Crystal; Space group; Method; Total magnetic moment per formula unit [μB]
Y5Zn2In; I4/mcm; r2SCAN; 1.0